Calculated properties

Sr2Cu2HfS5 (C2/m) by r²SCAN shifted to the HSE06 gap -> principal refractive index at 589 nm (10° from a) 2.60, index of refraction for b-polarized light (589 nm) 2.84, refractive index at 589 nm nearly normal to the ab plane 2.87
PbRhPuO6 (P-31c) by r²SCAN shifted to the HSE06 gap -> ordinary-ray index of refraction at a wavelength of 589 nm 3.22, RI at 589 nm (along c) 2.88
Cu2HfTe2S (C2/m) by r²SCAN shifted to the HSE06 gap -> index of refraction for b-polarized light (589 nm) 3.65, principal refractive index at 589 nm (22° from a) 3.65, refractive index n for 589 nm light polarised at 13° to the c axis 4.14
CaTi4O8 (C2/m) by r²SCAN+U shifted to the HSE06 gap -> principal refractive index at 589 nm (22° from a) 2.18, refractive index n for 589 nm light polarised at 53° to the c axis 1.95, index of refraction for b-polarized light (589 nm) 2.40
LaAg2BiO2S2 (P4mm) by r²SCAN shifted to the HSE06 gap -> ordinary-ray index of refraction at a wavelength of 589 nm 2.90, RI at 589 nm (along c) 2.95
TiVO3 (R-3) by r²SCAN+U shifted to the HSE06 gap -> ordinary-ray index of refraction at a wavelength of 589 nm 3.85, RI at 589 nm (along c) 5.08
Zr3Au4Sn4 (I-42m) by r²SCAN shifted to the HSE06 gap -> ordinary-ray index of refraction at a wavelength of 589 nm 5.07, RI at 589 nm (along c) 4.47
SmTiO3Cl (C2/m) by r²SCAN shifted to the HSE06 gap -> refractive index n for 589 nm light polarised at 42° to the c axis 2.04, index of refraction for b-polarized light (589 nm) 2.05, principal refractive index at 589 nm (26° from a) 2.09
Cs2SrPa2O7 (I4/mmm) by r²SCAN shifted to the HSE06 gap + SOC -> ordinary-ray index of refraction at a wavelength of 589 nm 1.88, RI at 589 nm (along c) 1.94
La3BeInS7 (P63) by r²SCAN shifted to the HSE06 gap -> ordinary-ray index of refraction at a wavelength of 589 nm 2.69, RI at 589 nm (along c) 2.67
NaCdVO4 (Cmcm) by r²SCAN shifted to the HSE06 gap -> refractive index along the a axis at 589 nm 1.93, index of refraction for b-polarized light (589 nm) 2.00, RI at 589 nm (along c) 2.02
KBO2 (R-3c) by r²SCAN shifted to the HSE06 gap -> ordinary-ray index of refraction at a wavelength of 589 nm 1.57, RI at 589 nm (along c) 1.49 [lab value: refractive index = 1.526 (hexagonal, at 589 nm, in the basal plane), refractive index = 1.45 (hexagonal, at 589 nm, along c)]
C30H30N2O16Tm2 (P-1) by r²SCAN+rVV10 shifted to the HSE06 gap -> refractive index n for 589 nm light polarised at 48° to the c axis 1.72, principal refractive index at 589 nm (7° from a) 1.77, principal refractive index at 589 nm (16° from b) 1.79
KPdAsS4 (I4/mcm) by r²SCAN+rVV10 shifted to the HSE06 gap -> ordinary-ray index of refraction at a wavelength of 589 nm 2.15, RI at 589 nm (along c) 2.73
Rb2Mg2BiAs (P4mm) by r²SCAN shifted to the HSE06 gap + SOC -> ordinary-ray index of refraction at a wavelength of 589 nm 3.31, RI at 589 nm (along c) 3.20
AgFe(SeO4)2 (C2/m) by r²SCAN+U shifted to the HSE06 gap -> principal refractive index at 589 nm (5° from b) 1.97, principal refractive index at 589 nm (30° from a) 1.98, refractive index n for 589 nm light polarised at 28° to the c axis 2.09